Calculated properties

* triclinic Na$_{3}$MgHP$_{2}$O$_{8}$ (space group P-1), mobile holes (h⁺): r2SCAN with spin–orbit coupling Seebeck coefficient S at T = 900 K and doping concentration 1e+18 cm⁻³ 819 μV K⁻¹, Seebeck coefficient S at T = 900 K and doping concentration 1e+19 cm⁻³ 621 μV K⁻¹, Seebeck coefficient S at T = 900 K and doping concentration 1e+20 cm⁻³ 423 μV K⁻¹, Seebeck coefficient S at T = 900 K and doping concentration 1e+21 cm⁻³ 226 μV K⁻¹
* B-type Sc2O3 (space group C2/m), electrons: r2SCAN with spin–orbit coupling Seebeck coefficient S at T = 900 K and doping concentration 1e+18 cm⁻³ -787 μV K⁻¹, Seebeck coefficient S at T = 900 K and doping concentration 1e+19 cm⁻³ -589 μV K⁻¹, Seebeck coefficient S at T = 900 K and doping concentration 1e+20 cm⁻³ -392 μV K⁻¹, Seebeck coefficient S at T = 900 K and doping concentration 1e+21 cm⁻³ -200 μV K⁻¹